r²SCAN run on alpha-quartz-type BAsO4 finished: shear modulus = 66 GPa, Young's modulus = 157 GPa
r²SCAN run on trigonal K2 O6 S2 (P321, No. 150) finished: nearest neighbours (S–O) = 1.46 Å, nearest neighbours (K–O) = 2.74 Å
r²SCAN run on monoclinic Cu2 S1 Se1 Te1 Zr1 (C2/m, No. 12) finished: nearest neighbours (Cu–S) = 2.28 Å, nearest neighbours (Cu–Se) = 2.38 Å, nearest neighbours (Cu–Te) = 2.51 Å, nearest neighbours (Zr–Se) = 2.67 Å
HSE run on monoclinic Al2 Ca1 O4 (P21/m, No. 11), chromium dopant on an aluminum site (site 2 of 2), sublattice concentration 1/8 finished: lattice constant a = 5.572 Å, lattice constant b = 3.788 Å, lattice constant c = 7.061 Å, mean distance from the doped site to its 6 nearest neighbours = 1.952 Å, change in volume per atom = 1.240 %
r2SCAN+rVV10 run on I41/amd Sn(100) on Pnma Pd3B(010) finished: work of separation = 2.69 J/m², shortest distance across = 2.68 Å, contact potential = -0.295 eV
r²SCAN run on VMo (Imma) finished: lowest optical phonon at the zone centre (negative if imaginary) = 201.0 cm⁻¹, electron-phonon coupling constant λ = 0.324, electrons' mean free path at 300 K = 9.855 nm
r2SCAN+U run on monoclinic Fe4 Mg1 Ni1 O8 (C2/m, No. 12) finished: elastic constant (C11) = 299 GPa, elastic constant (C12) = 136 GPa, elastic constant (C13) = 131 GPa, elastic constant (C22) = 314 GPa, elastic constant (C23) = 126 GPa, elastic constant (C33) = 319 GPa
HSE run on orthorhombic Al1 K2 Li1 P2 (Ibam, No. 72), aluminum antisite on the lithium site finished: transition level above valence band (+2/+1) = 1.84 eV, transition level below conduction band (+2/+1) = 0.81 eV, transition level above valence band (+1/0) = 2.14 eV, transition level below conduction band (+1/0) = 0.51 eV
r2SCAN shifted to the HSE06 gap run on cubic perovskite LiBaH3 finished: onset of direct absorption at 10 per μm = 4.55 eV, direct absorption at 589 nm = 0.00 per μm, efficiency of an ideal solar cell 0.5 μm thick by direct absorption = 0.5 %
r²SCAN run on ScInO3 (P63/mmc) finished: mean Bader basin volume (Sc) = 8.9 Å³, mean Bader basin volume (In) = 12.2 Å³, mean Bader basin volume (O) = 14.3 Å³
r²SCAN run on Gd4Zr3O12 (P-1) finished: specific heat at 300 K = 0.350 J/(g K)
HSE run on trigonal Al5 Cu1 Ir1 Ti1 (P3m1, No. 156), (0001) biaxial strain, ε = +3% finished: density of states within about 0.2 eV of the Fermi level = 0.358 states/eV per atom
r²SCAN run on orthorhombic Ca2 O5 Pd2 (Pmc21, No. 26) finished: net magnetic moment = 0.00 μB per atom
PET-OMat-S (machine-learned potential) run on Ni6SnSb (P-6m2), 1 + 1 superlattice finished: formation energy = -0.16 eV per atom
MS2 run on monoclinic Cl3 Ta1 (C2/m, No. 12) finished: formation energy = -1.23 eV per atom [experiment: Cl3 Ta1 (phase not stated): formation enthalpy -130.5 kcal/mol (298 K)]
GGA-PBEsol run on rhombohedral C1 Ga1 Mo2 (R-3m, No. 166) finished: formation energy = -0.12 eV per atom
r2SCAN+rVV10 run on Ag(111) on an YF3(111) substrate (remark: this method failed a lab check: a work of adhesion's change between two substrates) finished: work of separation = 0.460 J/m², work of adhesion (at most twice the metal's surface energy) = 0.459 J/m², contact angle = 129 degrees
r²SCAN run on tetragonal In4 Pd15 Zr1 (P4/mmm, No. 123) finished: nearest neighbours (Pd–In) = 2.81 Å, nearest neighbours (Pd–Pd) = 2.81 Å, nearest neighbours (Zr–Pd) = 2.81 Å
r²SCAN run on tetragonal Cu1 Ga3 P2 Se2 (P-4m2, No. 115) finished: mean Bader basin volume (Cu) = 15.0 Å³, mean Bader basin volume (Ga) = 14.8 Å³, mean Bader basin volume (P) = 26.0 Å³, mean Bader basin volume (Se) = 28.3 Å³
r²SCAN run on orthorhombic Ge5 N2 Sr6 (Pmmn, No. 59), (001) surface plane, terminated by 2 Sr, with 2 Ge beneath finished: work function = 3.05 eV
r²SCAN run on Y2AuIn8 (P4/mmm) finished: electrons per atom (filled shells, In 5p) = 2.0, band centre from the Fermi level (filled shells, In 5p) = -3.41 eV
r²SCAN run on orthorhombic Mn1 N2 Na2 (Ibam, No. 72) finished: energy above hull = 0.0 meV/atom, cohesive energy = 3.37 eV/atom, density = 3.30 g/cm³
r2SCAN+U+rVV10 run on trigonal Cl6 Cs1 Dy1 Mn1 (P312, No. 149) finished: mean electron effective mass = 5.90 electron masses
SevenNet-0 (machine-learned potential) run on trigonal Ga2 Mn1 Ni3 (P-3m1, No. 164), (0001) biaxial strain, ε = +0.75% (remark: without LO-TO splitting) finished: highest zone-center phonon frequency = 228 cm⁻¹